Simulation summary

According to r2SCAN meta-GGA, Rh2HfSi2 (I4/mmm) has a field gradient Vzz (Si) of -0.35 ×10²¹ V/m² and a field gradient's asymmetry (Si) of 0.00. At the r2SCAN meta-GGA level, MgFeRh2 (P4/mmm) shows a field gradient Vzz (Mg) of 0.08 ×10²¹ V/m², a field gradient's asymmetry (Mg) of 0.00, a quadrupole coupling size (Mg) of 0.382 MHz, a highest NQR line (Mg) of 0.115 MHz, a field gradient Vzz (Fe) of 0.82 ×10²¹ V/m² and a field gradient's asymmetry (Fe) of 0.00. According to r2SCAN+rVV10, V2TaSe2S4 (P3m1) has a field gradient Vzz (Ta) of -17.4 ×10²¹ V/m², a field gradient's asymmetry (Ta) of 0.00, a quadrupole coupling size (Ta) of 1333 MHz and a highest NQR line (Ta) of 286 MHz. At the r2SCAN meta-GGA level, Cu3LuBa2O7 (Pmmm) shows a field gradient Vzz (Ba) of 11.0 ×10²¹ V/m², a field gradient's asymmetry (Ba) of 0.88, a quadrupole coupling size (Ba) of 62.8 MHz, a highest NQR line (Ba) of 35.2 MHz, a field gradient Vzz (Lu) of 3.44 ×10²¹ V/m² and a field gradient's asymmetry (Lu) of 0.52. According to r2SCAN meta-GGA, InY2La3 (P-1) has a field gradient Vzz (In) of -4.53 ×10²¹ V/m², a field gradient's asymmetry (In) of 0.77, a quadrupole coupling size (In) of 84.5 MHz and a highest NQR line (In) of 13.4 MHz. At the r2SCAN meta-GGA level, CuTi3N (Cmcm) shows a field gradient Vzz (Cu) of -4.18 ×10²¹ V/m², a field gradient's asymmetry (Cu) of 0.96, a quadrupole coupling size (Cu) of 22.3 MHz, a highest NQR line (Cu) of 12.7 MHz, a field gradient Vzz (N) of 0.26 ×10²¹ V/m² and a field gradient's asymmetry (N) of 0.84. According to r2SCAN meta-GGA, V3CAs (Cmcm) has a field gradient Vzz (C) of -0.72 ×10²¹ V/m², a field gradient's asymmetry (C) of 0.14, a field gradient Vzz (As) of 2.06 ×10²¹ V/m², a field gradient's asymmetry (As) of 0.28, a quadrupole coupling size (As) of 15.5 MHz and a highest NQR line (As) of 7.86 MHz. According to r2SCAN+U+rVV10, CsCrVI6 (P312) has a field gradient Vzz (Cs) of -6.14 ×10²¹ V/m², a field gradient's asymmetry (Cs) of 0.00, a quadrupole coupling size (Cs) of 0.510 MHz, a highest NQR line (Cs) of 0.109 MHz, a field gradient Vzz (Cr) of 0.26 ×10²¹ V/m² and a field gradient's asymmetry (Cr) of 0.00. According to r2SCAN meta-GGA, InV4GeN2 (P-6m2) has a field gradient Vzz (In) of -23.1 ×10²¹ V/m², a field gradient's asymmetry (In) of 0.00, a quadrupole coupling size (In) of 431 MHz, a highest NQR line (In) of 71.8 MHz, a field gradient Vzz (Ge) of -19.7 ×10²¹ V/m² and a field gradient's asymmetry (Ge) of 0.00. According to r2SCAN meta-GGA, AlRuTi2 (P4/mmm) has a field gradient Vzz (Ti) of -1.64 ×10²¹ V/m², a field gradient's asymmetry (Ti) of 0.00, a quadrupole coupling size (Ti) of 9.82 MHz, a highest NQR line (Ti) of 2.10 MHz, a field gradient Vzz (Ru) of -1.49 ×10²¹ V/m² and a field gradient's asymmetry (Ru) of 0.00. According to r2SCAN meta-GGA, Rh4LuYb (F-43m) has a field gradient Vzz (Lu) of 0.05 ×10²¹ V/m², a field gradient's asymmetry (Lu) of 0.00, a quadrupole coupling size (Lu) of 4.34 MHz, a highest NQR line (Lu) of 0.930 MHz, a field gradient Vzz (Rh) of -4.01 ×10²¹ V/m² and a field gradient's asymmetry (Rh) of 0.01. At the r2SCAN meta-GGA level, PaSr2N3 (Fddd) shows a field gradient Vzz (Pa) of 31.3 ×10²¹ V/m² and a field gradient's asymmetry (Pa) of 0.09. At the r2SCAN meta-GGA level, GaAg4Sr (Cmmm) shows a field gradient Vzz (Sr) of 3.99 ×10²¹ V/m², a field gradient's asymmetry (Sr) of 0.06, a quadrupole coupling size (Sr) of 29.4 MHz, a highest NQR line (Sr) of 4.90 MHz, a field gradient Vzz (Ga) of -1.99 ×10²¹ V/m² and a field gradient's asymmetry (Ga) of 0.24. According to r2SCAN meta-GGA, KCeN4H8 (C2/c) has a field gradient Vzz (K) of 1.65 ×10²¹ V/m², a field gradient's asymmetry (K) of 0.55, a quadrupole coupling size (K) of 2.41 MHz and a highest NQR line (K) of 1.26 MHz. According to r2SCAN+rVV10, CdCeCsSe3 (Cmcm) has a field gradient Vzz (Cs) of 3.28 ×10²¹ V/m², a field gradient's asymmetry (Cs) of 0.26, a quadrupole coupling size (Cs) of 0.272 MHz, a highest NQR line (Cs) of 0.058 MHz, a field gradient Vzz (Cd) of -7.55 ×10²¹ V/m² and a field gradient's asymmetry (Cd) of 0.04. At the r2SCAN meta-GGA level, CeSrNa2O4 (P2/m) shows a field gradient Vzz (Sr) of 8.63 ×10²¹ V/m², a field gradient's asymmetry (Sr) of 0.70, a quadrupole coupling size (Sr) of 63.6 MHz, a highest NQR line (Sr) of 10.2 MHz, a field gradient Vzz (Ce) of 18.2 ×10²¹ V/m² and a field gradient's asymmetry (Ce) of 0.42.